## rhombohedral Sn₂Au₁₅Sr₂ [R-3m]
r2SCAN meta-GGA results
resistivity times mean free path along worst axis: 24.5 ×10⁻¹⁶ Ω m²

## monoclinic PtPb₂Br₈ [C2/m]
r2SCAN + spin-orbit coupling results
valence spin splitting: 0.00 meV
valence spin splitting coefficient α: 0.00 eV Å
conduction spin splitting: 0.00 meV
conduction spin splitting coefficient α: 0.00 eV Å

## CaBi2B4O10 [P-1], holes
r2SCAN + spin-orbit coupling results
Seebeck coefficient at 900 K (doping 1e+18 per cm³): 754 μV/K
Seebeck coefficient at 900 K (doping 1e+19 per cm³): 556 μV/K
Seebeck coefficient at 900 K (doping 1e+20 per cm³): 356 μV/K
Seebeck coefficient at 900 K (doping 1e+21 per cm³): 151 μV/K

## tetragonal Ni₃PtZr₂Si₄ [P-4m2]
HSE06 hybrid DFT results
density of states within about 0.2 eV of the Fermi level: 0.286 states/eV per atom
shear modulus (Hill average): 77.68 GPa
Young's modulus (Hill average): 205.3 GPa
elastic constant C11: 293.9 GPa
elastic constant C12: 116.5 GPa
elastic constant C13: 150.7 GPa

## orthorhombic Zn₂La₃Ge₂ [Immm]
r2SCAN meta-GGA results
field gradient Vzz (Zn): 4.60 ×10²¹ V/m²
field gradient's asymmetry (Zn): 0.72
quadrupole coupling size (Zn): 13.6 MHz
highest NQR line (Zn): 3.76 MHz
field gradient Vzz (Ge): -3.25 ×10²¹ V/m²
field gradient's asymmetry (Ge): 0.06

## rhombohedral ZrP₂S₆ [R3]
r2SCAN+rVV10 results
layer thickness between outermost nuclei: 3.32 Å
layer strain when freed: 0.3 %
layer spacing in the crystal: 6.46 Å
shortest contact between layers: 3.72 Å

## ZrTi3N4 [R-3m]
r2SCAN meta-GGA results
magnetic moment: 0.00 μB/atom

## tetragonal BaS₃ [P-42₁m], As-for-S substitution, multiplicity 2, Wyckoff letter c, fractional position 0, 0.5, 0.21
HSE06 hybrid DFT results
transition level above valence band (+1/0): 0.41 eV
transition level below conduction band (+1/0): 2.07 eV
transition level above valence band (0/-1): 1.27 eV
transition level below conduction band (0/-1): 1.20 eV

## monoclinic TaSrF₇ [P2₁/m]
r2SCAN meta-GGA results
formation energy: -3.83 eV/atom

## orthorhombic NiGe(001) on rhombohedral Al₂O₃(01-12)
r2SCAN+rVV10 results
remark: this method failed a lab check: work of separation
work of separation: 0.90 J/m²

## MgCdTe2 [Cm], Co on Mg's site, site 2a at 0.25 0 0.75
HSE06 hybrid DFT results
transition level above valence band (0/-1): 1.99 eV
transition level below conduction band (0/-1): 0.40 eV

## tetragonal ordered Hg₀.₂Zn₀.₈Te [I-4m2]
GGA-PBEsol results
bulk modulus: 48 GPa

## W3Bi on amorphous HfO2
r2SCAN with HSE06 band edges results
remark: a learned potential made the glass; doubtful
hole barrier: 3.664 eV

## tetragonal NiZnCuF₆ [P4₂nm]
r2SCAN+U results
magnetisation: 0.12 T

## cubic NiV₆As [Pm-3]
r2SCAN meta-GGA results
absorption of a small sphere in water (400 to 700 nm): 11 μm²/μm³
absorption of a small sphere in water (700 to 1350 nm): 2.6 μm²/μm³

## AgCu7In8Te16 [I-4]
HSEsol results
formation energy: -0.40 eV/atom

## triclinic C₁₁H₁₂ClFN₂O₂ [P-1]
r2SCAN+rVV10 results
electron density of states mass: 7.3 m_e
effective density of conduction states at 300 K: 5e+20 per cm³
distance to the next conduction band: 0.01 eV
hole mass: 7.2 m_e
hole density of states mass: 9.6 m_e
effective density of valence states at 300 K: 7.5e+20 per cm³

## Ga₂O₃ glass, Ag interstitial, site average
HSE06 hybrid DFT results
remark: this method failed its lab check; a learned potential made the glass; only 3 of 6 sites gave a value
transition level above valence band (+1/-1): 3.72 eV
transition level below conduction band (+1/-1): 0.01 eV

## BaP4O11 [P21/c]
r2SCAN meta-GGA results
energy above hull: 14 meV/atom
cohesive energy: 5.39 eV/atom
density: 2.58 g/cm³

## rhombohedral Sn₂HfSe₆ [R-3], sheet, layer number N = 1
HSE06+D3 results
cleavage energy: 0.21 J/m2

## Pd3Au2Bi [P-3m1]
r2SCAN meta-GGA results
resistivity times mean free path along worst axis: 15.4 ×10⁻¹⁶ Ω m²

## rhombohedral CrMn₃La₃SrO₁₂ [R3], for T = 600 K
r2SCAN+U results
frequency below which heat is carried (50%): 101 cm-1
frequency below which heat is carried (90%): 440 cm-1

## rhombohedral Ir₂Se₃ [R-3c]
r2SCAN meta-GGA results
electronic permittivity: 19.6
ionic permittivity: 1.15
refractive index: 4.43
birefringence: 0.072
reflectance below the gap: 0.399
electronic polarisability: 19.6 Å³ per formula unit

## cubic Al₃Ho [Pm-3m], electrons
HSE06 hybrid DFT results
Seebeck coefficient at 900 K (doping 1e+18 per cm³): -1 μV/K
Seebeck coefficient at 900 K (doping 1e+19 per cm³): -1 μV/K
Seebeck coefficient at 900 K (doping 1e+20 per cm³): -1 μV/K
Seebeck coefficient at 900 K (doping 1e+21 per cm³): 0 μV/K

## hexagonal NaBrF₂ [P6₃/mmc], uniaxial [0001] strain of -1.5%, laterally clamped
GGA-PBEsol results
lowest optical phonon at the zone centre (negative if imaginary): -38.41 cm⁻¹
mean electronic relative permittivity: 2.459
long-wavelength refractive index (mean over directions): 1.568
birefringence (extraordinary less ordinary index): 0.257

## hexagonal PdCa₂Ge₃ [P6/mmm], neutral missing Pd atom, at the Pd-rich extreme
r2SCAN meta-GGA results
unrelaxed formation energy: 1.72 eV
change of net moment: 0.0 μB

## trigonal TaMnLiS₃ [P3m1]
r2SCAN meta-GGA results
formation energy: -1.26 eV/atom

## tetragonal Pt₄BaSi₄ [I4/m]
r2SCAN meta-GGA results
remark: metallic, and in good metals electrons carry most of the heat
bulk over shear modulus: 2.70
longitudinal sound speed: 4.40 km/s
transverse sound speed: 2.19 km/s
mean sound speed: 2.46 km/s
Debye temperature: 277 K
minimum lattice thermal conductivity: 0.70 W/(m K)

## orthorhombic AuAsS [Pca2₁]
r2SCAN meta-GGA results
r2SCAN gap without the coupling: 0.54 eV

## tetragonal Sn₄Zn₃CuSr₂ [P-4m2]
r2SCAN meta-GGA results
states at Fermi level with spin-orbit coupling: 0.29 per eV per atom

## sillimanite (Al₂SiO₅), Co-for-Al substitution, Wyckoff site 4a, (x, y, z) = (0, 0, 0), atomic chemical potentials minimizing the defect formation energy
r2SCAN with HSE06 band edges results
formation energy with Fermi level at valence band top (charge -1): 4.21 eV
formation energy with Fermi level at valence band top (charge -2): 11.29 eV

## La2Ni9Sb [Cmmm]
r2SCAN meta-GGA results
magnetisation: 0.071 T
spin polarisation at Fermi level: -42 %